Computed values

With DFT (r2SCAN), we obtain for Al3 La1 Zn1 (space group #119) a shear modulus of 39.2 GPa, a Young's modulus of 100 GPa, a Poisson's ratio of 0.27, a density of 4.59 g/cm3 and a bulk modulus B of 73.5 GPa.
Calculations on Sc replacing Si paired with Si on the C site in 4H-SiC with hybrid DFT (HSE06) (remark: Sc_Si–Si_C(+4) may not be converged) yield an E_bind for (Sc_Si-Si_C)•••• from Sc_Si× + Si_C• + 3 h⁺ (positive = bound) of 3.30 eV.
With SOGGA, we obtain for PdSn (space group Pnma) a DOS near E_F (about ±0.2 eV) of 0.248 states/eV per atom.
Calculations on a tetragonal YSi₂(103)/orthorhombic SiSe₂(100) stack with r2SCAN+rVV10 with HSE06 band edges (remark: this method failed a lab check: a barrier's change between two metals on one substrate) yield an n-type barrier height of 0.445 eV and a p-type barrier height of 2.21 eV.
Calculations on Bi2 Pt4 Sb2 Ti3 (space group #121) with r2SCAN shifted to the HSE06 gap yield a calculated offset of the absorption onset above the band gap of 0.69 eV, a direct absorption edge (α = 10 μm⁻¹) of 1.84 eV, a direct absorption coefficient at 589 nm of 30 per μm and an ideal PCE at 0.5 μm absorber thickness (direct transitions only) of 14.3 %.
Calculations on Ag1 Al1 Ba2 Mg6 (space group #166) with DFT (r2SCAN) yield an elastic constant C11 of 55.5 GPa, an elastic constant C12 of 20.0 GPa, an elastic constant C13 of 21.6 GPa, an elastic constant C33 of 50.8 GPa, an elastic constant C44 of 27.5 GPa and an elastic constant C14 of -7.4 GPa.
With r2SCAN + spin-orbit coupling, we obtain for O2 S22 Sr6 V9 (space group #2) a spin-only saturation magnetization μ₀M_s of 0.16 T.
With r2SCAN + spin-orbit coupling, we obtain for p-type transport in tetragonal CsAuBr₃ perovskite (remark: The undoped crystal's own electrons and holes change the coefficient by 10 μV/K or more up to 10¹⁹ per cm³ at 600 K and up to 10¹⁹ at 900 K, and the second set's often at heavier doping and lower temperature too. Those values hang on the gap, and on giving electrons and holes the same relaxation time. r2SCAN usually makes a gap too narrow. HSE06 gives these bands a gap of 0.72 eV) a thermopower at room temperature for a doping level of 1e+18 cm⁻³ of 449 μV/K, a thermopower at room temperature for a doping level of 1e+19 cm⁻³ of 257 μV/K, a thermopower at room temperature for a doping level of 1e+20 cm⁻³ of 101 μV/K and a thermopower at room temperature for a doping level of 1e+21 cm⁻³ of 26 μV/K.
With DFT (r2SCAN), we obtain for Yb4Mg3H14 (space group P-62m) an orientationally averaged clamped-ion permittivity of 8.76.
With hybrid DFT (HSE06), we obtain for a P vacancy in ordered InAs₀.₂₅P₀.₇₅ (space group #215) a (+3/+1) CTL above the VBM of 0.18 eV, a (+3/+1) CTL below the CBM of 0.96 eV, a (+1/-1) CTL above the VBM of 0.84 eV and a (+1/-1) CTL below the CBM of 0.30 eV.
With DFT-PBEsol, we obtain for MoSi2-type Au₂Al (space group #139) a net spin moment of 0.00 μB per atom.
Calculations on the a-Al₀.₅P₀.₅O₁.₂₂N₀.₅₂/GaN heterojunction with r2SCAN with hybrid band edges (remark: a learned potential made the glass; this method failed a lab check: barrier for electrons) yield a conduction band discontinuity ΔE_c (positive if higher in Al₀.₅P₀.₅O₁.₂₂N₀.₅₂) of 3.49 eV.
Calculations on Ga replacing In (site 2 of 6) in In6 S1 Se5 (space group #156) (1 of 18 replaced) with SevenNet-0+D3(BJ) (machine-learned potential) yield a ΔE_sub of -0.13 eV.
Calculations on a (11-20) slab of O6 Ra4 Zr1 (space group #167) with DFT (r2SCAN) yield a surface energy σ of 0.58 J/m².
With DFT (r2SCAN), we obtain for Cr1 K1 S4 Sn1 (space group #6) (calculated at 600 K) a median speed of the phonons responsible for heat conduction along the hardest heat-flow direction of 1.7 km/s and a median τ_ph (heat carriers, lowest-κ direction) of 7.2 ps.
Calculations on chalcopyrite CdGeAs₂ with HSE06+D3 yield a unit-cell edge length a of 5.902 Å and a length of lattice vector c of 11.139 Å. Experiment gives it a = 5.942 Å (chalcopyrite, X-ray diffraction).
With r2SCAN+rVV10, we obtain for Ba1 Cu2 Pd3 (space group #191) a net spin moment of 0.00 μB per atom.
With r2SCAN+rVV10 with HSE06 band edges, we obtain for a D03 LaMg₃(100)/cubic RuSi(100) stack (remark: this method failed a lab check: a barrier's change between two metals on one substrate) an n-type barrier height of 0.43 eV and a p-type barrier height of 0.26 eV.
With DFT (r2SCAN), we obtain for Cr1 N1 Ti1 (space group #129) a net spin moment of 0.00 μB per atom.
Calculations on Co4 Fe3 Ti1 (space group #47) with DFT (r2SCAN) yield a net spin moment of 1.91 μB per atom.
Calculations on Ni1 Pd1 Sn4 (space group #123) (6 GPa) with PET-OMat-S (machine-learned potential) yield a lowest q = 0 optical phonon frequency ν_opt (minus sign if imaginary) of 69.18 cm⁻¹.
With DFT (r2SCAN), we obtain for Ag1 Co2 Te4 (space group #227) an electronic density of states N(E_F) with SO coupling of 0.33 per eV per atom.
Calculations on P5 Sc1 Y4 (space group #87) with hybrid DFT (HSE06) yield a calculated band gap E_g of 0.00 eV.
With rVV10, we obtain for Sn2TiS3Se3 (space group P3m1) a lowest q = 0 optical phonon frequency ν_opt (minus sign if imaginary) of -61.65 cm⁻¹.
Calculations on At2 Br3 Cl3 Cs3 I1 (space group #8) with DFT-PBEsol yield a Debye temperature Θ_D from the average sound velocity of 102.7 K.
With DFT (r2SCAN), we obtain for Ta2Co3Ga (space group P63/mmc) a real part of the dielectric function at 633 nm of -0.43 and an imaginary part of the dielectric function at 633 nm of 24.
With DFT (r2SCAN), we obtain for a random alloy of Mn0.233Sc0.767Ni (space group Pm-3m) an average first-neighbour Mn–Ni interatomic distance of 2.63 Å and an average first-neighbour Sc–Ni interatomic distance of 2.70 Å.
With r2SCAN + spin-orbit coupling, we obtain for free carriers (electrons) in Bi1 F5 N2 (space group #71) a thermopower at 600 K for a doping level of 1e+18 cm⁻³ of -662 μV/K, a thermopower at 600 K for a doping level of 1e+19 cm⁻³ of -464 μV/K, a thermopower at 600 K for a doping level of 1e+20 cm⁻³ of -270 μV/K and a thermopower at 600 K for a doping level of 1e+21 cm⁻³ of -110 μV/K.
With DFT (r2SCAN), we obtain for Au1 Ba1 In3 (space group #107) (remark: metallic, and in good metals electrons carry most of the heat) a Wiedemann–Franz electronic thermal conductivity at room temperature of 42 W/(m K), a Pugh ratio (K/G) of 2.13, a longitudinal speed of sound of 3.24 km/s, a sound velocity v_T (shear mode) of 1.74 km/s, a Debye velocity of 1.94 km/s, a Debye temperature θ_D of 191 K and a minimal lattice thermal conductivity (k_min) of 0.41 W/(m K).
With DFT (r2SCAN), we obtain for a slab cut parallel to the (001) plane of Mo2 Nb2 Zr1 (thickness t ≈ 9 Å (ordered-cell indices)) a DOS near E_F (about ±0.2 eV) of 1.095 states/eV per atom.
Calculations on K2 Sn1 Sr1 Te4 (space group #121) (under uniaxial strain of +1.5% in the [100] direction) with DFT (r2SCAN) yield a length of lattice vector c of 8.051 Å, a density of 4.393 g/cm3, a mean nearest-neighbor separation of 3.041 Å, a minimum first-shell distance around K of 3.539 Å, a longest K–X distance (X = first-shell neighbor) of 4.356 Å and a mean transverse normal strain of -0.219 %.
With DFT-PBEsol, we obtain for Y2Ni2GeSi (space group P-6m2) a DOS near E_F (about ±0.2 eV) of 0.859 states/eV per atom, a Hill shear modulus of 44.57 GPa, an E_VRH of 116.8 GPa, a stiffness matrix element C11 of 211.5 GPa, a stiffness matrix element C12 of 95.50 GPa and a stiffness matrix element C13 of 92.31 GPa.